MgPtO₃ (R3c)
functional: HSE
calculated band gap: 2.82 eV

Ti₃Fe₂Zn₃ (P-62m)
functional: r²SCAN
calculated band gap: 0.00 eV

Ba3HfTi2O9 (P-3m1)
functional: HSE
calculated band gap: 3.67 eV

Sr2CuO2Cl (R-3m), on the lattice of Sr2CuO2Br
functional: TASK
calculated band gap: 3.55 eV

TiWGe2Si2 (C2)
functional: PBEsol+DMFT
calculated band gap: 0.00 eV

HfCoIrAl (F-43m)
functional: r²SCAN
calculated band gap: 0.00 eV

C₆H₁₆CoN₁₀O₈ (P-1), +1.2% (001) biaxial strain
functional: HSE06+D3
calculated band gap: 5.05 eV

MgZr4N5 (Immm), +3% biaxial strain in the (001) plane
functional: HSE
calculated band gap: 0.00 eV